PET-OMat-S (machine-learned potential) gives Ga3Al5N3As5 (Cm, No. 8) a unit-cell volume of 607.9 Å³ and a number of atoms in the cell of 32.
r2SCAN gives Al3B2P5 (I-4m2) a cell volume of 333.5 Å³ and a number of formula units Z of 2.
PBEsol predicts that In3Sb2As (I-4m2, No. 119) has a volume of the conventional unit cell of 389.1 Å³, a number of atoms in the cell of 12 and a volume per atom of 32.42 Å³.
HSE06 gives BaSnO3 (Pnma, No. 62) (remark: doubtful: it relaxed to a cell whose proportions differ from the given one's by over 8%) a volume of the conventional unit cell of 391.7 Å³, a number of formula units Z of 4 and a volume per atom of 19.58 Å³.